DFT results

Compound; Symmetry; Method; Perceptual lightness L*; Redness (a*); CIELAB b*; Chroma (C*_ab)
ReLaBa₂O₆; Fm3̄m; r2SCAN meta-GGA; 44; 0.00; -7; 7
Ru₃TiHf₂; P4/mmm; r2SCAN meta-GGA; 79; -1; 2; 2
Zn₇Ag₂Sc₃; R3̄m; r2SCAN meta-GGA; 74; 8; 7; 10
PtPd₂MgB; P4/mmm; r2SCAN meta-GGA; 84; -4; 9; 10
AlPd₄Sc₂La; R3̄m; r2SCAN meta-GGA; 76; 4; 10; 11
In₅Mg₆Ge; P2/m; r2SCAN meta-GGA; 90; -4; -2; 4
Zn₃V; P4/mmm; r2SCAN meta-GGA; 77; -1; 7; 8
C15 Al₂Lu; -; r2SCAN meta-GGA; 85; -3; 2; 3
PdMg₅; Pmma; r2SCAN meta-GGA; 93; 0.00; 2; 2
Ca2Pd2Zn3; C2/m; r2SCAN meta-GGA; 84; 0.00; 17; 17
Pd₅YGe; P4/mmm; r2SCAN meta-GGA; 80; -2; 0.00; 2
Ga₇NiBa₂; P4̄m2; r2SCAN meta-GGA; 80; 2; 2; 3
Mn₆Ta₅Ti; Cmmm; r2SCAN meta-GGA; 82; -1; -1; 2
PdNi₂Sc; P4/mmm; r2SCAN meta-GGA; 82; -1; 1; 1
AuMgYb; Pnma; r2SCAN meta-GGA; 86; -3; 0.00; 3
Al₆GaZn₂; C2/m; r2SCAN meta-GGA; 97; 0.00; 0.00; 0.00